Computed values

- cadmium manganese oxide (CdMnO2) [#12]: GGA-PBE cell volume (8 atoms) 98.78 Å³, volume per atom 12.35 Å³
- Ag1 S3 Se1 Te1 Y3 [#174]: PET-OMat-S (machine-learned potential) cell volume (9 atoms) 339.1 Å³, volume per atom 37.68 Å³
- Li2AgBiSe3 [Cc]: r2SCAN+rVV10 cell volume 644.8 Å³, number of formula units Z 4
- barium vanadium oxide (Ba5V4O15) [#164]: r2SCAN+D3(BJ) cell volume 311.4 Å³, number of atoms in the cell 24
- VOs [Pm-3m]: GGA-PBEsol cell volume (2 atoms) 26.71 Å³, volume per atom 13.35 Å³
- Pt1 S5 Se1 Sn1 Zr1 [#8]: r2SCAN+rVV10 cell volume (18 atoms) 398.5 Å³, volume per atom 22.14 Å³
- orthorhombic perovskite LaYO3: PET-MAD-S 1.6+D3(BJ) (machine-learned potential) cell volume (Z = 4) 302.4 Å³
- intermetallic RuPt3Cu2Al6 [#107]: GGA-PBEsol cell volume (24 atoms) 326.8 Å³, volume per atom 13.61 Å³